Gd2GeO5 [P21/c] by r2SCAN (remark: the magnetic order is undecided) => total magnetic moment 0.00 μB per formula unit
manganese cobalt niobium oxide MnCo2Nb2O8 [C2/c] by r2SCAN (remark: another spin order may be lower) => total magnetic moment 11.00 μB per formula unit
Na2LiAlF6 [Pnma] by r2SCAN+rVV10 => total magnetic moment 0.00 μB per formula unit
Li29MgZnO(CN2)15(NH2) [P1] by r2SCAN+rVV10 => total magnetic moment 0.00 μB per formula unit